monticellite (MgCaSiO4) (space group Pnma, orthorhombic); r2SCAN meta-GGA; shear modulus G 59 GPa; Young's modulus of elasticity 150 GPa; vs expt.: shear modulus = 55.2 GPa (monticellite (olivine), single crystal, 298 K, isotropic average)
RhPSe (space group P213); r2SCAN meta-GGA; bulk modulus K 159 GPa
RhTiF6 (space group P-1); r2SCAN+U; second-order elastic constant C44 35.6 GPa; second-order elastic constant C55 43.2 GPa; second-order elastic constant C66 26.5 GPa; second-order elastic constant C14 19.1 GPa; second-order elastic constant C15 -9.1 GPa; second-order elastic constant C16 3.5 GPa
ScPtAs (space group F-43m); r2SCAN meta-GGA; theoretical density 9.08 g/cm^3; formation energy with respect to competing phases 16 meV atom⁻¹; atomisation energy per atom 5.45 eV/atom; density of states at the Fermi level 0.00 per eV per atom